Simulation summary

According to HSE06, a P self-interstitial (P(i)) in Cs2RbInP2 in Ibam has a transition level above valence band (+2/+1) of 0.10 eV, a transition level below conduction band (+2/+1) of 1.46 eV, a transition level above valence band (+1/0) of 0.48 eV, a transition level below conduction band (+1/0) of 1.08 eV, a transition level above valence band (0/-1) of 1.21 eV and a transition level below conduction band (0/-1) of 0.34 eV.

At the HSE06 level, substitutional Al on the Si site (AlSi) in stannite Cu2HgSiTe4 shows a transition level above valence band (0/-1) of 0.02 eV and a transition level below conduction band (0/-1) of 0.82 eV.

According to HSE06, O vacancy in Mg2Pt3O8 in C2/m (site 4i at 0.1 0 0.36) (remark: further charges may be stable) has a transition level above valence band (0/-1) of 2.13 eV, a transition level below conduction band (0/-1) of 0.91 eV, a transition level above valence band (-1/-2) of 2.72 eV and a transition level below conduction band (-1/-2) of 0.32 eV.

At the PBE0 level, substitutional Si on the Y site (SiY) in cubic Y2O3 in Ia-3 shows a transition level above valence band (+2/+1) of 1.07 eV and a transition level above valence band (+1/-1) of 5.05 eV.

At the DD-RSH-CAM level, interstitial Lu in Lu2Mo3O12 in Pbcn shows a transition level above valence band (+3/+2) of 4.42 eV, a transition level below conduction band (+3/+2) of 3.51 eV, a transition level above valence band (+2/+1) of 5.49 eV, a transition level below conduction band (+2/+1) of 2.44 eV, a transition level above valence band (+1/0) of 6.40 eV and a transition level below conduction band (+1/0) of 1.53 eV.

According to HSE06, substitutional Cl on the O site (ClO) in LiC2O2 in C2/m (site 4h at 0 0.26 0.5) (remark: further charges may be stable) has a transition level above valence band (+1/0) of 1.89 eV, a transition level below conduction band (+1/0) of 1.81 eV, a transition level above valence band (0/-1) of 3.06 eV and a transition level below conduction band (0/-1) of 0.64 eV.

At the r²SCAN level, a Li–vacancy defect pair (LiAl–VN) in wurtzite AlN shows a transition level above valence band (+2/+1) of -0.10 eV, a transition level above valence band (+1/0) of 1.28 eV, a transition level above valence band (0/-1) of 1.55 eV and a transition level above valence band (-1/-2) of 4.84 eV.

At the HSE06 level, substitutional Ni on the Cu site (NiCu) in ErCuS2 in Pnma (remark: 4f levels left out) shows a transition level above valence band (+1/0) of 0.49 eV, a transition level below conduction band (+1/0) of 2.17 eV, a transition level above valence band (0/-1) of 2.10 eV and a transition level below conduction band (0/-1) of 0.56 eV.

At the r²SCAN with HSE06 band edges level, substitutional Be on the Hf site (BeHf) in ferroelectric orthorhombic HfO2 (remark: further charges may be stable) shows a transition level above valence band (0/-2) of 1.41 eV and a transition level below conduction band (0/-2) of 4.67 eV.

At the PBE0 level, N on O's site next to a vacancy of O in bixbyite In2O3 in Ia-3 (remark: the host may rearrange around N_O–v_O(+6); N_O–v_O(+6) may not be converged; the host may rearrange around N_O–v_O(+4)) shows a transition level above valence band (+6/+4) of 0.84 eV.

According to HSE06, Na vacancy in NaPO3 in P-1 (site 2i at 0.06 0.25 0.28) (remark: further charges may be stable) has a transition level above valence band (0/-1) of 0.94 eV and a transition level below conduction band (0/-1) of 6.26 eV.

At the r²SCAN+rVV10 with HSE06 band edges level, substitutional Cl on the Se site (ClSe) in Si2Se in Cmcm shows a transition level above valence band (+1/0) of 0.10 eV and a transition level below conduction band (+1/0) of 0.40 eV.

At the HSE06 level, substitutional Ti on the Al site (TiAl) in Al2SiO5 in Pnnm (site 4e at 0 0 0.24) shows a transition level above valence band (+1/0) of 3.50 eV, a transition level below conduction band (+1/0) of 3.32 eV, a transition level above valence band (0/-1) of 5.88 eV and a transition level below conduction band (0/-1) of 0.95 eV.

At the HSE06 level, Al on Si's site next to a vacancy of Si in 3C-SiC in F-43m (remark: Al_Si–v_Si(0) can rearrange into a lower defect; Al_Si–v_Si(-1) can rearrange into a lower defect; Al_Si–v_Si can rearrange into a lower defect) shows a transition level above valence band (0/-1) of 0.68 eV and a transition level below conduction band (0/-1) of 1.55 eV.

According to r²SCAN+rVV10 with HSE06 band edges, a Cd-site vacancy (VCd) in MgCd3Te4 in Amm2 (site 2a at 0 0 0.5) (remark: further charges may be stable) has a transition level above valence band (+2/0) of 0.22 eV, a transition level below conduction band (+2/0) of 1.70 eV, a transition level above valence band (-1/-2) of 0.82 eV and a transition level below conduction band (-1/-2) of 1.10 eV.

At the r²SCAN with HSE06 band edges level, Cu vacancy in BaCu4S3 in Cmcm (site 8f at 0 0.09 0.52) (remark: The perfect crystal gains by a distortion that a defect or a carrier set off in another calculation, so it is probably unstable at 0 K, and these numbers are for the undistorted form) shows a transition level above valence band (0/-1) of 0.01 eV and a transition level below conduction band (0/-1) of 0.87 eV.

At the DD-RSH-CAM level, an O self-interstitial (O(i)) in monoclinic Dy2O3 in C2/m (remark: 4f levels left out) shows a transition level above valence band (+1/0) of 0.75 eV, a transition level below conduction band (+1/0) of 6.08 eV, a transition level above valence band (0/-2) of 3.39 eV and a transition level below conduction band (0/-2) of 3.44 eV.

According to HSE06, Al on Si's site next to B on Si's site in α-quartz SiO2 in P3221 (remark: the host may rearrange around Al_Si–B_Si(0)) has a transition level above valence band (0/-1) of 2.01 eV and a transition level below conduction band (0/-1) of 5.77 eV.

According to HSE06, substitutional Tl on the Pb site (TlPb) in PbAs2O6 in P-31m has a transition level above valence band (+1/0) of 0.92 eV, a transition level below conduction band (+1/0) of 2.94 eV, a transition level above valence band (0/-1) of 1.44 eV and a transition level below conduction band (0/-1) of 2.42 eV.

At the DD-RSH-CAM level, an O self-interstitial (O(i)) in ZnInGaO4 in R3m shows a transition level above valence band (+1/0) of 2.19 eV, a transition level below conduction band (+1/0) of 2.28 eV, a transition level above valence band (0/-2) of 3.83 eV and a transition level below conduction band (0/-2) of 0.64 eV.

At the HSE06 level, C on Si's site next to P on Si's site in β-Si3N4 in P63/m (remark: C_Si–P_Si(-5) can rearrange into a lower defect; C_Si–P_Si(-5) has rearranged away from the named sites; the host may rearrange around C_Si–P_Si(-5); C_Si–P_Si(-5) may not be converged; some electrons of C_Si–P_Si(-5) may be the host's own) shows a transition level above valence band (-3/-5) of 5.30 eV and a transition level below conduction band (-3/-5) of 0.48 eV.

At the DD-RSH-CAM level, F on Se's site in Ag2CdSiSe3S in Cm (site 2a at 0.67 0 0.24) shows a transition level above valence band (+1/0) of 1.89 eV and a transition level below conduction band (+1/0) of 0.02 eV.

At the r²SCAN+rVV10 with HSE06 band edges level, antisite Ca on the Sb sublattice (CaSb) in Ca2Sb2S5 in P21/c (site 4e at 0.38 0.66 0.95) (remark: further charges may be stable) shows a transition level above valence band (+1/-1) of 0.35 eV and a transition level below conduction band (+1/-1) of 1.79 eV.

At the HSE06 level, substitutional O on the As site (OAs) in chalcopyrite MgSnAs2 shows a transition level above valence band (+1/0) of 0.32 eV, a transition level below conduction band (+1/0) of 0.98 eV, a transition level above valence band (0/-1) of 0.86 eV and a transition level below conduction band (0/-1) of 0.44 eV.